RbVS2 [C2/c] by HSE06 -> theoretical VBM–CBM gap 2.00 eV
Ni2HfGe2 [I4/mmm] by r2SCAN -> cell length a 3.812 Å, unit-cell parameter c 9.936 Å, theoretical density 10.14 g cm⁻³, mean distance to the closest neighbouring atom 2.430 Å, shortest interatomic contact 2.300 Å
calcium amidoborane (CaB2N2H10) [C2] by r2SCAN+rVV10 and r2SCAN -> C11 49.6 GPa, C12 10.7 GPa, C13 13.5 GPa, C22 34.5 GPa, C23 12.3 GPa, C33 39.1 GPa
CaGeIrO6 [P-31c], at 600 K by r2SCAN -> κ_lat (a axis) 5.8 W/mK, lattice thermal conductivity along the b axis 5.8 W/mK, phonon thermal conductivity parallel to c 2.1 W/mK